TiN (P63/mmc) | TPSS | unit cell volume: 45.10 Å³ | number of atoms in the cell: 4
MoMnAs (P-43m, cubic) | DFT (r2SCAN) | unit cell volume: 184.0 Å³ | number of formula units Z: 4 | volume per atom: 15.33 Å³
Hf3TiN4 (Pmm2) | DFT (r2SCAN) | volume of the conventional unit cell: 89.07 Å³ | number of formula units Z: 1
BaPt2In2 (I4/mmm, tetragonal) | DFT (r2SCAN) | unit cell volume (10 atoms): 242.8 Å³
GaAs (P63/mmc, hexagonal) | PBE+D3(BJ) | unit-cell volume: 75.98 Å³ | number of formula units Z: 2
Hf4Fe4Ir2Rh2Al3In (Fmm2) | PET-OMat-S (machine-learned potential) | cell volume: 960.2 Å³ | number of formula units Z: 4
Zn3MoN4 (Pmc21, orthorhombic) | DFT (PBEsol) | unit cell volume (16 atoms): 196.4 Å³ | volume per atom: 12.27 Å³
KTaO3 (Pm-3m, cubic) | DFT (LDA) | unit cell volume (Z = 1): 61.91 Å³ | volume per atom: 12.38 Å³
AuSbS2 (Pm, monoclinic) | BEEF-vdW | cell volume V (Z = 1): 123.4 Å³
RhNi2Co3 (P4/mmm, tetragonal) | DFT (r2SCAN) | volume of the conventional unit cell: 68.43 Å³ | number of formula units Z: 1 | volume per atom: 11.40 Å³
Nb4AsP3 (C2, monoclinic) | PET-OMat-S (machine-learned potential) | volume of the conventional unit cell: 265.6 Å³ | number of atoms in the cell: 16
Rb2PbO3 (Cmc21, orthorhombic) | DFT (r2SCAN) | volume of the unit cell: 490.1 Å³ | number of formula units Z: 4
WMo2Te6 (P-6m2, hexagonal) | r²SCAN+rVV10 | cell volume (Z = 1): 239.0 Å³ | volume per atom: 26.56 Å³
CdAgAsO4 (Cmcm, orthorhombic) | MACE-MPA-0 (machine-learned potential) | volume of the conventional unit cell: 398.5 Å³ | number of formula units Z: 4
Sm2CrN3 (Immm, orthorhombic) | DFT (r2SCAN) | cell volume V: 166.3 Å³ | number of atoms in the cell: 12
Na2AlH5 (P4/mmm, tetragonal) | DFT (PBEsol) | unit cell volume: 96.37 Å³ | number of atoms in the cell: 8 | volume per atom: 12.05 Å³